Crystal  Space group  System  Functional  Remark  Result
HfSnO4  #109  n-type conduction  HSE06+SOC  -  Seebeck coefficient at 300 K (doping 1e+18 per cm³) -358 μV/K; Seebeck coefficient at 300 K (doping 1e+19 per cm³) -172 μV/K; Seebeck coefficient at 300 K (doping 1e+20 per cm³) -49 μV/K
Li4Ba3Sb4  #71  holes  r²SCAN+SOC  The undoped crystal's own electrons and holes change the coefficient by 10 μV/K or more up to 10²⁰ per cm³ at 300 K, up to 10²⁰ at 600 K and up to 10²⁰ at 900 K, and the second set's often at heavier doping and lower temperature too. Those values, of which some even have their sign reversed, hang on the overlap, and on giving electrons and holes the same relaxation time. r2SCAN can close a real gap. HSE06 gives these bands a gap of 0.02 eV  Seebeck coefficient at 300 K (doping 1e+18 per cm³) 3 μV/K; Seebeck coefficient at 300 K (doping 1e+19 per cm³) 6 μV/K; Seebeck coefficient at 300 K (doping 1e+20 per cm³) 38 μV/K; Seebeck coefficient at 300 K (doping 1e+21 per cm³) 20 μV/K